DFT results

At the DFT (r2SCAN) level, Ca2IrGa2 (C2/c) shows an energy width ΔE of the hyperbolic window of 0.00 eV and an average interband dielectric loss factor ε″ over the 800–2500 nm band of 33.
At the DFT (r2SCAN) level, BaPd2InGa (P4/nmm) shows an energy width ΔE of the hyperbolic window of 0.00 eV and an average interband dielectric loss factor ε″ over the 800–2500 nm band of 35.
According to DFT (r2SCAN), Zr2Rh2Ga (Immm) has an energy width ΔE of the hyperbolic window of 0.00 eV and an average interband dielectric loss factor ε″ over the 800–2500 nm band of 36.
At the r2SCAN+rVV10 level, BaNiSb2 (Cmcm) shows an energy width ΔE of the hyperbolic window of 0.00 eV and an average interband dielectric loss factor ε″ over the 800–2500 nm band of 29.
At the DFT (r2SCAN) level, Ca2Ag6Sn (C2/m) shows an energy width ΔE of the hyperbolic window of 0.00 eV and an average interband dielectric loss factor ε″ over the 800–2500 nm band of 43.
According to DFT (r2SCAN), RbPt3 (Pmmn) has an energy width ΔE of the hyperbolic window of 2.64 eV and an average interband dielectric loss factor ε″ over the 800–2500 nm band of 37.
According to DFT (r2SCAN), BaMg4AuZn2 (R-3m) has an energy width ΔE of the hyperbolic window of 0.00 eV and an average interband dielectric loss factor ε″ over the 800–2500 nm band of 44.
At the DFT (r2SCAN) level, SrPd2In (R-3m) shows an energy width ΔE of the hyperbolic window of 0.11 eV and an average interband dielectric loss factor ε″ over the 800–2500 nm band of 7.1.
At the DFT (r2SCAN) level, Nb5Sb (Cmmm) shows an energy width ΔE of the hyperbolic window of 0.00 eV and an average interband dielectric loss factor ε″ over the 800–2500 nm band of 51.
According to r2SCAN+rVV10, HgGeSe (C2/m) has an energy width ΔE of the hyperbolic window of 0.03 eV and an average interband dielectric loss factor ε″ over the 800–2500 nm band of 11.
At the DFT (r2SCAN) level, Au2CuGa (P4/mmm) shows an energy width ΔE of the hyperbolic window of 0.00 eV and an average interband dielectric loss factor ε″ over the 800–2500 nm band of 22.
According to DFT (r2SCAN), LaNiPtSn2 (P4/nmm) has an energy width ΔE of the hyperbolic window of 0.00 eV and an average interband dielectric loss factor ε″ over the 800–2500 nm band of 26.
According to DFT (r2SCAN), SrMgAu4Sn2 (R-3m) has an energy width ΔE of the hyperbolic window of 0.00 eV and an average interband dielectric loss factor ε″ over the 800–2500 nm band of 55.
According to DFT (r2SCAN), Ti5NbRh6 (Immm) has an energy width ΔE of the hyperbolic window of 0.00 eV and an average interband dielectric loss factor ε″ over the 800–2500 nm band of 48.
At the DFT (r2SCAN) level, ScHfZn6 (Amm2) shows an energy width ΔE of the hyperbolic window of 0.00 eV and an average interband dielectric loss factor ε″ over the 800–2500 nm band of 36.
According to r2SCAN+rVV10, LaSn2Bi2 (Cmcm) has an energy width ΔE of the hyperbolic window of 0.00 eV and an average interband dielectric loss factor ε″ over the 800–2500 nm band of 62.
At the DFT (r2SCAN) level, BaLaAg5Al5 (Pmmm) shows an energy width ΔE of the hyperbolic window of 0.00 eV and an average interband dielectric loss factor ε″ over the 800–2500 nm band of 21.
According to DFT (r2SCAN), Mg6AuGa (I4/mmm) has an energy width ΔE of the hyperbolic window of 0.00 eV and an average interband dielectric loss factor ε″ over the 800–2500 nm band of 63.
At the DFT (r2SCAN) level, Fe2MnAl (Immm) shows an energy width ΔE of the hyperbolic window of 0.00 eV and an average interband dielectric loss factor ε″ over the 800–2500 nm band of 45.
At the DFT (r2SCAN) level, Mg3Pt2Ag (Cmmm) shows an energy width ΔE of the hyperbolic window of 0.00 eV and an average interband dielectric loss factor ε″ over the 800–2500 nm band of 37.
According to r2SCAN+rVV10, RbPdSe (C2/m) has an energy width ΔE of the hyperbolic window of 1.84 eV and an average interband dielectric loss factor ε″ over the 800–2500 nm band of 1.3.
At the DFT (r2SCAN) level, Sc5Cu4Ag (P4/mmm) shows an energy width ΔE of the hyperbolic window of 0.00 eV and an average interband dielectric loss factor ε″ over the 800–2500 nm band of 22.
At the r2SCAN+rVV10 level, Y4Sb2PSe (P2/m) shows an energy width ΔE of the hyperbolic window of 0.00 eV and an average interband dielectric loss factor ε″ over the 800–2500 nm band of 2.8.
According to DFT (r2SCAN), YNiSn4 (Cmmm) has an energy width ΔE of the hyperbolic window of 0.00 eV and an average interband dielectric loss factor ε″ over the 800–2500 nm band of 44.